Within r²SCAN+rVV10, Ga1 Hg1 In1 Se4 (space group I-4, tetragonal) is found to have a cell volume per atom of 26.8 Å^3/atom. Within r2SCAN, As1 Ga1 O3 (space group Cm, monoclinic) (remark: signs depend on the cell's orientation) is found to have an electronic part of the linear electro-optic coefficient r33 of 1.31 pm/V, an electronic part of the linear electro-optic coefficient r11 of -1.02 pm/V, an electronic part of the linear electro-optic coefficient r21 of -0.61 pm/V, an electronic part of the linear electro-optic coefficient r62 of -0.64 pm/V, an electronic part of the linear electro-optic coefficient r53 of -0.24 pm/V and an electronic part of the linear electro-optic coefficient r23 of 0.00 pm/V. Within r2SCAN, Fe5 Si4 V1 (space group P4/mmm, tetragonal) is found to have a PDOS(E_F) of vanadium 3d orbitals per eV per atom of V of 1.08, a PDOS(E_F) of iron 3d orbitals per eV per atom of Fe of 0.33 and a PDOS(E_F) of silicon 3p orbitals per eV per atom of Si of 0.044. Within PBEsol, Ag1 Ca10 Cu1 (space group I4/mmm, tetragonal) is found to have a lowest zone-centre optic mode frequency (negative when imaginary) of 52.40 cm⁻¹. LaRhPO (space group P4/nmm) was studied in r2SCAN, where its local magnetic moment on Rh equals 0.29 μB. Rb2AgI3 (space group Pnma) was studied in r²SCAN+rVV10 shifted to the HSE06 gap, where its direct optical absorption onset E_onset at 1 μm⁻¹ equals 3.79 eV, its calculated optical absorption onset relative to E_g equals 0.05 eV, its direct optical absorption onset E_onset at 10 μm⁻¹ equals 4.42 eV, its absorption coefficient at 589 nm from direct transitions equals 0.00 per μm and its ideal solar conversion efficiency of a 0.5 micron thick PV cell without phonon-assisted absorption equals 0.3 %. Within r²SCAN with HSE06 band edges, Al on Sn's site in SnGe3O8 (space group Immm) (remark: further charges may be stable) is found to have a (0/-) charge transition level above the VBM of 0.98 eV and a (0/-) charge transition level below the CBM of 2.30 eV. Within r2SCAN, SrGaGe (space group P63/mmc) is found to have a Ge quadrupolar coupling magnitude of 12.7 MHz and a highest-frequency Ge NQR line of 2.11 MHz. Within LDA, Au6 Cd1 Pd1 (space group I4/mmm, tetragonal) (remark: doubtful: it includes the strain energy of another functional's geometry) is found to have an E_form of -0.11 eV/atom. Within HSE06+D3, Ge1 Se3 Si1 (space group P2_1/c, monoclinic) is found to have a calculated minimum direct energy gap of 1.74 eV, a calculated fundamental gap including spin–orbit effects of 1.50 eV, a density of 4.64 g/cm^3 and an energy relative to competing phases of 122 meV atom⁻¹. Within r2SCAN, Ni2 Pt1 Sc4 Zn1 (space group R-3m, rhombohedral) is found to have a net spin moment of 0.00 μ_B/atom. Within rev-vdW-DF2, Ge1 Li1 Sr2 (space group R3m, rhombohedral) (remark: the magnetic order is undecided) is found to have a net spin moment of 0.13 μ_B/atom. zinc-blende gallium(III) antimonide (space group F-43m, cubic) was studied in PBEsol, where its cell volume per atom equals 28.5 Å^3/atom. As measured, AgGaS2 (I-42d) has a Debye temperature of 255 K (T -> 0 K). chalcopyrite AgGaS2 (space group I-42d) was studied in HSE06+D3, where its Debye temperature equals 250 K. BaAl2TeO6 (space group C2/c) was studied in r2SCAN, where its vibrational contribution to the free energy at 50 K equals 71 meV atom⁻¹, its vibrational contribution to the free energy at 100 K equals 70 meV atom⁻¹, its vibrational contribution to the free energy at 200 K equals 60 meV atom⁻¹, its vibrational contribution to the free energy at 298 K equals 43 meV atom⁻¹, its vibrational contribution to the free energy at 600 K equals -43 meV atom⁻¹ and its vibrational contribution to the free energy at 1000 K equals -212 meV atom⁻¹. Within r²SCAN+rVV10, Ag1 Cu1 Te3 Zr1 (space group C2/m, monoclinic) is found to have an E_form of -0.59 eV/atom. Au7 Ca3 Ga4 (space group C2/m, monoclinic) was studied in r2SCAN, where its interband ε_2 at 0.5 eV equals 108, its interband ε_2 at 0.75 eV equals 60, its interband ε_2 at 1 eV equals 37, its interband ε_2 at 1.25 eV equals 26, its interband ε_2 at 1.5 eV equals 24 and its interband ε_2 at 2 eV equals 16. C21H14N2OS (space group P-1) was studied in r²SCAN+rVV10, where its oxygen electric field gradient (V_zz) equals -14.1 ×10²¹ V/m², its oxygen electric field gradient (EFG) asymmetry parameter equals 0.29, its O quadrupolar coupling magnitude equals 8.74 MHz, its highest-frequency O NQR line equals 2.58 MHz, its sulfur electric field gradient (V_zz) equals 16.7 ×10²¹ V/m² and its sulfur electric field gradient (EFG) asymmetry parameter equals 0.47. Within r2SCAN, Fe3 Pt4 Zn1 (space group Pmmm, orthorhombic) is found to have a N(E_F) of 0.46 per eV per atom. Ag1 F6 Na2 Pd1 (space group P1, triclinic) was studied in r2SCAN, where its calculated minimum direct energy gap equals 0.57 eV. Within r2SCAN, F2 Pd5 Si2 (space group P1, triclinic) is found to have a cell volume per atom of 16.0 Å^3/atom. Within r2SCAN, KCuF5 (space group Imma) is found to have a m*_DOS (electrons) of 7.2 mₑ, a CB effective density of states at 300 K of 4.9e+20 cm^-3, a separation between the lowest conduction band and the next one of the same spin of 0.04 eV, a hole effective mass of 0.87 mₑ, a valence-band density-of-states effective mass of 7.7 mₑ and an effective density of states at the valence band edge at 300 K of 5.4e+20 cm^-3. Within r2SCAN, MnPdO4 (space group P2/m) is found to have a cell volume per atom of 9.8 Å^3/atom. Within r²SCAN+U, Ba2 Mo1 O6 Ta1 (space group Fm-3m, cubic) is found to have a Ba 5p electron count per atom (filled states) of 5.9, a normalized first moment of the occupied Ba 5p projected density of states about the VBM of -12.20 eV, a Ta 5d electron count per atom (filled states) of 2.4, a normalized first moment of the occupied Ta 5d projected density of states about the VBM of -5.13 eV, a Mo 4d electron count per atom (filled states) of 4.0 and a normalized first moment of the occupied Mo 4d projected density of states about the VBM of -3.20 eV. Within r2SCAN, Y4Ni3Ge8 (space group Pmm2) is found to have a PDOS(E_F) of yttrium 4d orbitals per eV per atom of Y of 0.46, a PDOS(E_F) of nickel 3d orbitals per eV per atom of Ni of 0.44, a PDOS(E_F) of germanium 4s orbitals per eV per atom of Ge of 0.039 and a PDOS(E_F) of germanium 4p orbitals per eV per atom of Ge of 0.22. Within r2SCAN, Na3 S6 Sb1 Sc2 (space group C2/m, monoclinic) is found to have an E_form of -1.59 eV/atom. ordered ZrW0.5Mo0.5 (space group P4mm, tetragonal) was studied in MACE-MPA-0 (machine-learned potential), where its bulk modulus K equals 153 GPa. SrFe2OSe2 (space group Pmmn) was studied in r2SCAN, where its C44 equals 21.9 GPa, its C55 equals 26.9 GPa and its C66 equals 24.6 GPa. Within r²SCAN with HSE06 band edges, the point defect Zr_Y in O4 Rb2 Tb1 Y1 (space group P-3m1, trigonal) (remark: further charges may be stable) is found to have a ZPL energy for hole capture by the 0 charge state of 4.45 eV, a Franck–Condon shift for hole capture at charge 0 of 1.06 eV, a mean phonon energy of the q → q + 1 hole-capture transition with q = 0 of 58 meV, a lower bound on the HR factor for hole capture at charge 0 of 18.3, a classical activation barrier to radiationless hole capture at a centre of charge 0 of 2.71 eV and a free-to-bound emission peak (radiative hole capture, initial q = 0) of 3.39 eV. calcite-type iron(III) borate (space group R-3c, rhombohedral) was studied in r2SCAN, where its calculated band-gap energy equals 1.67 eV. Within PBEsol+SOC, the (100) surface of U2Ru2Sn (space group P4/mbm) (3.7 Å film) (remark: doubtful: it includes the strain energy of another functional's geometry) is found to have a γ_surf of 1.91 J/m². In experiments on unstrained ZnS (2H, P63mc), the band gap is 3.91 eV (2 K, gap at Gamma). wurtzite zinc monosulfide (space group P6_3mc, hexagonal) (+2.4% [11-20] uniaxial strain, lateral dimensions fixed) was studied in MS-PBEl, where its calculated E_g^dir equals 2.443 eV.